First-principles data

ScNi4Si2 [P42/mnm] was studied in r2SCAN, where its K_0 equals 180 GPa.
EuB6 [Pm-3m] was studied in r2SCAN, where its closest B–B contact distance equals 1.67 Å and its shortest Eu–B distance equals 3.05 Å.
Within GW (G₀W₀@r2SCAN), Bi2TeSe3Cl8 [P1] is found to have a theoretical electronic band gap of 2.7 eV.
Cu6ZnSn [P-6m2] was studied in r2SCAN, where its PDOS(E_F) of copper 3d orbitals per eV per atom of Cu equals 0.097, its PDOS(E_F) of zinc 3d orbitals per eV per atom of Zn equals 0.006, its PDOS(E_F) of tin 5s orbitals per eV per atom of Sn equals 0.077 and its PDOS(E_F) of tin 5p orbitals per eV per atom of Sn equals 0.40.
ScCdIn2 [P4/mmm] was studied in phonons alone in r2SCAN, at 300 K, where its r2SCAN electron mean free path at 300 K, including any spin-orbit correction equals 17.0 nm and its ρ_ph(300 K) equals 9.82 μΩ cm.
Ag substituting for Hg in HgZn2S3 [P21] (1 in 4) was studied in r2SCAN+D4, where its substitution energy equals 0.8 eV.
TiIr on 6H-SiC(000-1) was studied in r2SCAN, where its interfacial energy per unit area (γ_int) equals 1.41 J/m2.
CoMnSb2O6 [C2/c] was studied in r2SCAN+U, where its K_0 equals 83 GPa.
Within HSE06, Ba3Sc2TaO9 [P-3m1] is found to have a theoretical spin-resolved band gap (one channel) of 5.19 eV.
Within r2SCAN, Au3Al [Immm] is found to have an electron occupation of the 5d subshell per gold atom of 9.7, a DOS-weighted average of E − E_F over occupied Au 5d states of -5.15 eV, an electron occupation of the 3p subshell per aluminum atom of 2.4 and a DOS-weighted average of E − E_F over occupied Al 3p states of -4.71 eV.
SrGeO3 [Pm-3m] was studied in r2SCAN, where its specific heat c at T = 300 K equals 0.490 kJ/(kg K).
The (100) surface plane of clinosafflorite (CoAs2) (top layer As, then Co, from the bulk band edges) was studied in r2SCAN, where its E_vac − E_VBM equals 5.2 eV.